hcp gold was studied in SCAN, where its volume of the conventional unit cell (2 atoms) equals 34.94 Å³.
Within r2SCAN, Co$_{2}$Sn$_{3}$S$_{3}$ (space group R-3) is found to have a unit cell volume (hexagonal axes, Z = 12) of 1808 Å³ and a volume per atom of 18.83 Å³.
Within PBEsol, L12 NbRh$_{3}$ is found to have a volume of the conventional unit cell of 56.87 Å³, a number of atoms in the cell of 4 and a volume per atom of 14.22 Å³.
MgSc$_{3}$W$_{6}$N$_{12}$ (space group P312) was studied in r2SCAN, where its cell volume (22 atoms) equals 236.1 Å³ and its volume per atom equals 10.73 Å³.
Sc$_{3}$Ga$_{5}$N$_{8}$ (space group I-4m2) was studied in MACE-MPA-0+D3(BJ) (machine-learned potential), where its volume of the unit cell equals 397.7 Å³ and its number of formula units Z equals 2.
Within r2SCAN, Hf$_{2}$TiSnB$_{4}$ (space group P-6m2) is found to have a unit cell volume (Z = 1) of 97.60 Å³.
Li$_{2}$In$_{2}$GeS$_{6}$ (space group Cc) was studied in r2SCAN, where its unit cell volume equals 1013 Å³, its number of formula units Z equals 4 and its volume per atom equals 23.03 Å³.
In$_{6}$NP$_{4}$As (space group P3m1) was studied in r2SCAN50, where its unit cell volume equals 282.4 Å³ and its number of atoms in the cell equals 12.
Within r2SCAN, TaNbC$_{2}$ (space group R-3m) is found to have a unit cell volume (hexagonal axes) of 134.2 Å³ and a number of atoms in the cell of 12.
Within r2SCAN+D3(BJ), C7H5N3S6 (space group P-1) is found to have a cell volume (Z = 2) of 571.2 Å³.
Within r2SCAN, BaNbF6 (space group R-3m, No. 166) is found to have a unit-cell volume (hexagonal axes) of 574.3 Å³ and a number of atoms in the cell of 24.
Within r2SCAN, CeRu2Al2 (space group P-3m1) is found to have a unit cell volume of 89.65 Å³ and a number of atoms in the cell of 5.
Li$_{5}$InO$_{4}$ (space group C2/m) was studied in r2SCAN, where its conventional cell volume equals 181.8 Å³ and its number of formula units Z equals 2.
aluminum monoxycarbide (space group P-4m2) was studied in r2SCAN, where its unit cell volume equals 44.26 Å³ and its number of atoms in the cell equals 4.
Within OFR2, FeCo$_{2}$InN (space group P4/mmm) (remark: doubtful) is found to have a unit cell volume (5 atoms) of 56.02 Å³.
CaLaMgZn (space group P4mm) was studied in r2SCAN, where its conventional cell volume (4 atoms) equals 113.9 Å³ and its volume per atom equals 28.48 Å³.
Within r2SCAN, NiAs-type titanium monotelluride is found to have a unit cell volume (4 atoms) of 85.37 Å³.
Within r2SCAN+rVV10, SrSn(PO$_{4}$)$_{2}$ (space group C2/m) is found to have a unit-cell volume (24 atoms) of 313.4 Å³.
Within HSE06, CsTlTe (space group P3m1) is found to have a unit cell volume of 141.8 Å³ and a number of atoms in the cell of 3.
NbCoGe (space group Pnma) was studied in SevenNet-l3i5 (machine-learned potential), where its cell volume V equals 171.6 Å³, its number of atoms in the cell equals 12 and its volume per atom equals 14.30 Å³.
W2S3Se (space group Cm) was studied in rev-vdW-DF2, where its cell volume equals 449.3 Å³, its number of formula units Z equals 4 and its volume per atom equals 18.72 Å³.
Within PBE+D3(BJ), SrPbAsI (space group Pmm2) is found to have a conventional cell volume (Z = 1) of 181.0 Å³ and a volume per atom of 45.25 Å³.
Ti$_{3}$Pt$_{25}$ (space group P2/m) was studied in r2SCAN, where its cell volume V (28 atoms) equals 425.9 Å³ and its volume per atom equals 15.21 Å³.
WMoSe$_{4}$ (space group Pmma) was studied in r2SCAN+rVV10, where its unit-cell volume (12 atoms) equals 248.0 Å³.